Simulation summary

We ran DFT-r2SCAN on CoRhPt [I4mm] and found that its 450 nm reflectance is 69 %, its 550 nm reflectance is 72 %, its 633 nm reflectance is 76 % and its 650 nm reflectance is 76 %.
When CdP4Sc4Se [R3m] is calculated with DFT-PBEsol, the mean atomic volume is 26 Å^3/atom.
When holes in PdP2O6 [Pmna] is calculated with r2SCAN+SOC (remark: The holes are so heavy that they may hop rather than move in bands, which the calculation assumes), the peak τ-scaled power factor σS²/τ at room temperature is 12 ×10¹⁰ W/(m K² s), the peak τ-scaled power factor σS²/τ at 600 K is 14 ×10¹⁰ W/(m K² s) and the peak τ-scaled power factor σS²/τ at 900 K is 13 ×10¹⁰ W/(m K² s).
We ran r2SCAN+rVV10 on C18H12O14Y2 [P-1] and found that its EFG Vzz (Y) is -3.10 ×10²¹ V/m² and its η of the EFG at Y is 0.63.
We ran DD-RSH-CAM on Nb replacing Zr in magnesium zirconium oxide Mg6ZrO8 [Fm-3m] (remark: The perfect crystal gains by a distortion that a defect or a carrier set off in another calculation, so it is probably unstable at 0 K, and these numbers are for the undistorted form) and found that its (+1/0) level relative to the valence band maximum is 5.23 eV, its (+1/0) level's depth below the conduction band minimum is 2.90 eV, its (0/-1) level relative to the valence band maximum is 6.60 eV, its (0/-1) level's depth below the conduction band minimum is 1.53 eV, its (-1/-2) level relative to the valence band maximum is 7.53 eV and its (-1/-2) level's depth below the conduction band minimum is 0.60 eV.
When Ag2GeS3 [Cmc21] is calculated with HSE06+SOC, the undoped Seebeck coefficient α at 900 K (scattering rate ∝ DOS) is -896 μV/K.
When n-type conduction in scheelite-type AsO4Sm is calculated with DFT-HSE06, the Seebeck coefficient S at T = 900 K and doping concentration 1e+18 cm⁻³ is -716 μV/K, the Seebeck coefficient S at T = 900 K and doping concentration 1e+19 cm⁻³ is -518 μV/K, the Seebeck coefficient S at T = 900 K and doping concentration 1e+20 cm⁻³ is -331 μV/K and the Seebeck coefficient S at T = 900 K and doping concentration 1e+21 cm⁻³ is -168 μV/K.
We ran r2SCAN+rVV10 on the potassium silver uranium selenide K2AgU2Se6 [C2/m] and found that its EFG Vzz (K) is -1.49 ×10²¹ V/m², its η of the EFG at K is 0.42, its magnitude of CQ(K) is 2.17 MHz, its max. NQR freq. (K) is 1.11 MHz, its EFG Vzz (Ag) is 2.27 ×10²¹ V/m² and its η of the EFG at Ag is 0.46.
When Fe2Pd8As [C2/m] is calculated with DFT-r2SCAN, the Fe 3d electron count per atom (filled states) is 6.3, the iron 3d band centre (filled states only, Fermi level at zero) is -4.06 eV, the Pd 4d electron count per atom (filled states) is 9.3, the palladium 4d band centre (filled states only, Fermi level at zero) is -3.01 eV, the As 4s electron count per atom (filled states) is 1.7 and the arsenic 4s band centre (filled states only, Fermi level at zero) is -11.76 eV.
We ran r2SCAN+rVV10 on the tetragonal Co2B(110)/monoclinic ZrO2(11-1) interface (remark: this method failed a lab check: work of separation) and found that its work of separation is 1.84 J m⁻².
We ran DFT-r2SCAN on the europium dysprosium niobium oxide Eu2DyNbO6 [I4/m] and found that its mean atomic volume is 14 Å^3/atom.
When the lanthanum magnesium tin hydride LaMgSnH [P4/nmm] is calculated with G0W0 from HSE06 with spin-orbit coupling, the signed inversion gap at the G0W0 level (negative when bands are inverted) is -0.26 eV and the G₀W₀ margin of the topological class is 0.26 eV.
We ran r2SCAN+rVV10 on C8H18N12 [P-1] and found that its average Bader volume of C is 7.2 Å³, its average Bader volume of H is 5.0 Å³ and its average Bader volume of N is 13.6 Å³.
We ran DFT-r2SCAN on intermetallic Tm6Zn23 [Fm-3m] and found that its pressure derivative of the highest mode frequency is 4.8 cm-1/GPa, its −∂ln ν/∂ln V for the topmost phonon mode is 1.80, its minimum Grüneisen coefficient of vibrational modes with wavenumbers of at least 50 cm-1 is 1.5 and its B is 89 GPa.
We ran r2SCAN+rVV10 on the silver neptunium chloride Ag3NpCl8 [R-3m] and found that its shortest Ag–Cl bond length is 2.53 Å and its shortest Np–Cl bond length is 2.61 Å.
When holes in NbS2Br2 [P-1] is calculated with HSE06+SOC, the Seebeck coefficient S at room temperature and doping concentration 1e+18 cm⁻³ is 673 μV/K, the Seebeck coefficient S at room temperature and doping concentration 1e+19 cm⁻³ is 474 μV/K, the Seebeck coefficient S at room temperature and doping concentration 1e+20 cm⁻³ is 278 μV/K and the Seebeck coefficient S at room temperature and doping concentration 1e+21 cm⁻³ is 96 μV/K.